Computed values

Q: What does r2SCAN give for Nb₂Ru₅CuB₂ [P4/mbm, tetragonal]?
A: The energy above the ground-state hull is 26 meV/atom, the E_coh per atom is 6.43 eV per atom, the density of states at the Fermi level is 0.66 per eV per atom, the bare Sommerfeld coefficient is 15.5 mJ/(mol K²) and the crystallographic density Dx is 10.21 g cm⁻³.

Task: estimate the r2SCAN result for Mg2ZnF6 [Pnnm].
Answer: heat capacity Cv at 50 K 21.6 J/(mol K), heat capacity Cv at 100 K 74.7 J/(mol K), heat capacity Cv at 200 K 152.1 J/(mol K), heat capacity Cv at 298 K 185.4 J/(mol K), heat capacity Cv at 600 K 213.3 J/(mol K) and heat capacity Cv at 1000 K 220.5 J/(mol K)

Q: What does r2SCAN+U give for Bi₂CoPtO₈ [Cmmm, orthorhombic]?
A: The energy above the ground-state hull is 84 meV/atom, the density of states at the Fermi level is 0.04 per eV per atom, the bare Sommerfeld coefficient is 1.1 mJ/(mol K²), the crystallographic density Dx is 9.06 g cm⁻³ and the spin-orbit-corrected formation energy per atom is -0.916 eV per atom.

Q: What does r2SCAN, quasi-harmonic to first order, at constant pressure, with the electrons' part, if any give for ordered Sn₀.₇₅Ge₀.₂₅O₂ [Immm, orthorhombic]?
A: The heat capacity at constant pressure at 300 K (r2SCAN) is 54.9 J/(mol K).

Task: estimate the PBEsol+DMFT result for Nb₂Se₅ [C2/m, monoclinic].
Answer: coefficient of the T-linear term in the electronic heat capacity 1.456 mJ/(mol K²)

Q: What does r2SCAN+rVV10 give for amorphous Ti66W22Nb12 oxide (remark: a learned potential made the glass)?
A: The vibrational entropy at 300 K is 2.23 k_B per atom and the zero-point energy is 74.5 meV/atom.

Task: estimate the r2SCAN result for Sr₃Zn₄ [Cmcm, orthorhombic].
Answer: energy above the ground-state hull 18 meV/atom, E_coh per atom 1.81 eV per atom, density of states at the Fermi level 0.69 per eV per atom, bare Sommerfeld coefficient 11.34 mJ/(mol K²) and crystallographic density Dx 4.56 g cm⁻³

Task: estimate the r2SCAN+rVV10 result for Ga₅P₃Te₃ [Pmm2, orthorhombic].
Answer: heat capacity Cv at 50 K 82 J/(mol K), heat capacity Cv at 100 K 158 J/(mol K), heat capacity Cv at 200 K 228 J/(mol K), heat capacity Cv at 298 K 251 J/(mol K), heat capacity Cv at 600 K 268 J/(mol K) and heat capacity Cv at 1000 K 272 J/(mol K)